[PBEsol] rhombohedral Sr₂ScSbO₆ (R3̄): unit cell volume (hexagonal axes, 30 atoms) = 387.8 Å³
[optB88-vdW] hexagonal TiPdAl (P6₃/mmc): cell volume V (Z = 2) = 92.04 Å³, volume per atom = 15.34 Å³
[PBEsol] trigonal AgCu₈ (P3̄1m): unit-cell volume = 107.9 Å³, number of formula units Z = 1
[HSE06] Zr2Ir2Cu (C2/c) (remark: doubtful: it relaxed to a cell whose proportions differ from the given one's by over 8%): conventional cell volume (Z = 4) = 346.9 Å³
[r2SCAN] rhombohedral CSi₃ (R3m): cell volume (hexagonal axes) = 175.9 Å³, number of formula units Z = 3, volume per atom = 14.66 Å³
[PBEsol] cubic Li₈TeS₃ (Pm3̄m): cell volume V (12 atoms) = 201.6 Å³
[HSE06] orthorhombic Ca₂Pb₄TeSe₃S₂ (Pmm2): volume of the conventional unit cell = 341.8 Å³, number of atoms in the cell = 12
[r2SCAN+U] trigonal AgCuNiF₆ (P3̄1c): conventional cell volume = 229.5 Å³, number of formula units Z = 2
[rev-vdW-DF2] orthorhombic TlSrCl₃ (Cmcm): unit cell volume = 615.4 Å³, number of formula units Z = 4, volume per atom = 30.77 Å³
[r2SCAN] orthorhombic MgSi₂B₁₂ (Cmc2₁): volume of the conventional unit cell (Z = 4) = 564.6 Å³
[r2SCAN] CuZnF4 (C2/c): cell volume = 272.6 Å³, number of atoms in the cell = 24
[MS2] Tl3PS4 (Pnma): volume of the unit cell (Z = 4) = 870.4 Å³, volume per atom = 27.20 Å³
[EAM (force field)] tetragonal CoPt₂Ni (I4̄m2): unit cell volume = 102.1 Å³, number of formula units Z = 2
[HSE03] MgLu2B6 (P6/mmm): cell volume (Z = 1) = 96.52 Å³
[PET-MAD-S 1.6 (machine-learned potential)] tetragonal CaAg₂Zn₂ (I4/mmm): unit-cell volume (20 atoms) = 405.2 Å³
[SG4] C15 NbCo2 (Fd-3m): volume of the unit cell = 293.0 Å³, number of formula units Z = 8, volume per atom = 12.21 Å³
[optB88-vdW] orthorhombic GeSc₂Se₂Te₂ (Imm2): conventional cell volume = 379.5 Å³, number of atoms in the cell = 14
[LDA] Zn5S2Se2Te (Imm2): unit cell volume = 438.4 Å³, number of atoms in the cell = 20
[HSE06] MnFeGaS4 (I-4): volume of the unit cell (Z = 2) = 309.7 Å³
[PBE] tetradymite-type Bi2TeSe2 (R-3m): unit cell volume (hexagonal axes, Z = 3) = 508.0 Å³
[vdW-DF-cx] rhombohedral Ti₂Zr₂CN₃ (R3̄m): unit cell volume (hexagonal axes, 24 atoms) = 261.3 Å³, volume per atom = 10.89 Å³
[PBEsol] tetragonal Ti₈HfVGe₆ (I4̄2m): unit cell volume = 501.0 Å³, number of atoms in the cell = 32
[PW91] tetragonal LaB₂ (I4/mmm): unit cell volume (6 atoms) = 113.9 Å³
[r2SCAN+rVV10] tetragonal CuHg₂GaTe₄ (I4̄2m): unit cell volume = 489.8 Å³, number of formula units Z = 2, volume per atom = 30.61 Å³
[PBEsol] tetragonal LaIrAl₃ (I4mm): unit cell volume = 198.0 Å³, number of atoms in the cell = 10
[r2SCAN+rVV10] Pt2GaSe5F (P21/m): unit cell volume (18 atoms) = 382.7 Å³, volume per atom = 21.26 Å³
[r2SCAN+rVV10] hexagonal Mg₃Hg (P6₃/mmc): cell volume = 171.4 Å³, number of formula units Z = 2, volume per atom = 21.42 Å³
[HSE06] Zn3Al2S6 (R3): unit-cell volume (hexagonal axes, Z = 3) = 695.0 Å³
[SevenNet-0 (machine-learned potential)] GeSiO4 (Cmmm): unit cell volume (12 atoms) = 106.4 Å³
[PET-OMat-S+D3(BJ) (machine-learned potential)] gamma-indium monoselenide: unit cell volume (hexagonal axes, 12 atoms) = 351.5 Å³
[PBEsol] hexagonal BaGaSn (P6₃/mmc): conventional cell volume (6 atoms) = 183.5 Å³
[HSE06] tetragonal Zn₂TeSe (P4̄m2): unit cell volume = 208.0 Å³, number of atoms in the cell = 8, volume per atom = 25.99 Å³